- ZnPt(CN)4 (space group P42/mcm), (102) surface, ending in N (out of CN) over C (out of CN) and CN, from the bulk band edges: r²SCAN surface ionisation energy 7.58 eV